Computed values

| compound | symmetry | method | alloy formation enthalpy from the R-3c parent compounds AlF3 and ScF3 [meV/atom] |
|---|---|---|---|
| scandium aluminum fluoride (ScAlF6) | R-3 | OFR2 | -5.197 |